Calculated properties

According to r2SCAN+rVV10, Ta₂C(101̄0) on a SrCaGe(100) substrate has a shortest nearest-neighbour distance across the interface of 2.60 Å and an interface dipole potential step ΔV of 2.01 eV. According to r2SCAN+rVV10, cubic TaN(100) on a TiN(100) substrate, lattice match 2 has an ideal work of separation of 1.56 J/m^2, a shortest nearest-neighbour distance across the interface of 1.99 Å and a contact potential across the interface of 0.955 eV. At the PBEsol level, Mg₂C₃ (space group #12) shows a mean atomic volume of 11 Å³ per atom. At the r2SCAN+rVV10 level, AuSbSe₃ (space group #12) shows a computed bandgap of 0.2 eV. At the r2SCAN+rVV10 level, a (201̄) slab of Cr₂TiTe₄ (space group #12) (top layer Te, then Cr) shows a μ_loc (topmost Cr atoms) of 3.49 μ_B and a μ_loc (topmost Ti atoms) of 1.10 μ_B. At the PBEsol level, LiRuO₃ (space group #161) shows a formation enthalpy of -1.4 eV atom⁻¹. At the an independent-particle absorption spectrum (r2SCAN, shifted to HSE06's gap) level, Cu₂AlBSe₄ (space group #82) (gap: HSE06, wavelength: 800, thickness: 500) shows a computed absorption onset relative to the band gap of 0.15 eV, a refractive index at a wavelength of 800 nm of 2.75 and a birefringence (λ = 800 nm) of 0.012. According to mBEEF, a Lu atom occupying a Nb lattice site in Nb₂AlC MAX phase (1-in-16 replacement) (remark: doubtful: it includes the strain energy of another functional's geometry) has an energy of substitution of 0.5 eV. At the HSE06 level, CaPtCu4 (space group P-6m2) (remark: without LO-TO splitting) shows a highest Γ-point phonon frequency of 244 1/cm. According to DD-RSH-CAM, Ni on Bi's site in Rb3Ac2BiS6 (space group C2/m) has an E(−/2−) - E_VBM of 3.87 eV and an E_CBM - E(−/2−) of 0.46 eV. At the r2SCAN+rVV10 level, Cs₂SiBr₆ (space group #225) shows a conduction-band effective mass of 0.47 m_e. At the r2SCAN shifted to the HSE06 gap level, Ba2GdNbO6 (space group I4/m) shows a static index of refraction (electronic only) of 2.06, an ε_inf of 4.26, a refractive index at a wavelength of 589 nm of 2.11, a birefringence in the long-wavelength limit of 0.012, a birefringence (λ = 589 nm) of 0.013 and an Abbe coefficient of 31. At the HSE06+BSE level, LiLa2CuO2Se2 (space group P-4m2) (on the lattice of LiLa2CuO2S2) shows a BSE refractive index at 589 nm of 2.666. According to HSE06, LiMg₄Os₂H₁₃ (space group #194) has a computed bandgap of 4.6 eV. At the r2SCAN+rVV10 level, ScSe(100) on a Cu₂CdGeSe₄(001) substrate shows a shortest nearest-neighbour distance across the interface of 2.52 Å and an interface dipole potential step ΔV of -1.62 eV. According to r2SCAN, Ti₄N₃ (space group #12) has an unscreened plasma frequency of 3.62 eV, a Fermi-surface rms average of vF of 3.81 ×10⁵ m/s, a ρ0λ product of 14.9 ×10⁻¹⁶ Ω m², a min. plasma freq. of 3.24 eV, a maximum plasma energy ħω_p of 4.05 eV and a ρλ along the most favorable axis of 12.2 ×10⁻¹⁶ Ω m². At the the bands' velocities (r2SCAN, with PBEsol's spin-orbit correction) level, Pt₃Cu₄Zn (space group #71) shows an unscreened free-carrier plasma energy (r2SCAN meta-GGA, any SOC correction included) of 4.49 eV. At the HSE06 level, elpasolite Rb₂KHoF₆ (space group #225) shows an ε_inf of 1.93, a refractive index n of 1.39, a Δn of 0.000, a sub-gap reflectivity R of 0.027 and an electronic polarizability volume of 11.4 Å³ per formula unit. At the r2SCAN level, a (201) slab of ZnGa₅ZrN₇ (space group #4) shows a γ_surf of 1.7 J/m^2. At the r2SCAN level, NaAlF₄ (space group #63) shows a B/G ratio of 1.66, a longitudinal speed of sound of 6.74 km s⁻¹, a vt of 3.89 km s⁻¹, a Debye sound velocity vD of 4.32 km s⁻¹, a Debye temperature θD of 565 K and a minimum lattice thermal conductivity of 1.6 W/(m·K). At the r2SCAN level, Hf₂ZrPd (space group #123) shows a N(EF) of 0.79 per eV per atom. At the r2SCAN+U level, Cs₃CoF₅ (space group #140) shows a magnetic moment on the cobalt atom of 2.51 μ_B. According to r2SCAN, Mg₄Zn₂Al (space group #166) has an ε″ (interband, 3 eV) of 8.2 and an ε″ (interband, 5 eV) of 1.4. According to N12, NiBiNO (space group #129) (at 6 GPa) has a N(E) within ~0.2 eV of EF of 0.244 states/eV per atom. According to r2SCAN, Nb₁₀Sn₃Ge₃ (space group #42) has a CIELAB lightness L* of 78, a CIE 1976 a* coordinate of 1, a CIELAB b* of 3 and a colour coordinate C* (CIELAB) of 3. At the r2SCAN level, Sr₂Pd₄Tl₃ (space group #64) shows a mean atomic volume of 23 Å³ per atom. According to r2SCAN with HSE06 band edges, a Zr atom occupying a Dy lattice site in A-type Dy₂O₃ (under the most favorable growth conditions for the defect) has a formation energy (EF = Eg/2) of -0.66 eV. At the r2SCAN level, Sc4NS3 (space group Cmmm) shows an EFG Vzz (N) of -0.69 ×10²¹ V/m², a (Vxx − Vyy)/Vzz at the N site of 0.51, a modulus of the nitrogen nuclear quadrupole coupling e²Qq/h of 0.339 MHz and a frequency of the uppermost N NQR line of 0.297 MHz. According to HSE06, Ga on Ge's site next to interstitial O in diamond-cubic Ge (space group Fd-3m) (remark: shallow levels aren't counted) has an only stable charge state of -1 e. According to r2SCAN, Ca₂MgAu₄Zn₃ (space group #115) (remark: metallic, and in good metals electrons carry most of the heat) has a B/G ratio of 5.74, a longitudinal speed of sound of 3.17 km s⁻¹, a vt of 1.19 km s⁻¹, a Debye sound velocity vD of 1.35 km s⁻¹, a Debye temperature θD of 147 K and a minimum lattice thermal conductivity of 0.41 W/(m·K). According to r2SCAN, Nb₂CrRh₉ (space group #123) has a number of electrons in occupied 4d states per Nb atom of 4.0, a band center ε_4d − EF of occupied Nb states of -3.26 eV, a number of electrons in occupied 3d states per Cr atom of 4.9, a band center ε_3d − EF of occupied Cr states of -2.18 eV, a number of electrons in occupied 4d states per Rh atom of 8.2 and a band center ε_4d − EF of occupied Rh states of -3.03 eV. According to r2SCAN, Sc₈Co₂Sn (space group #12) has a N(EF) of 0.73 per eV per atom.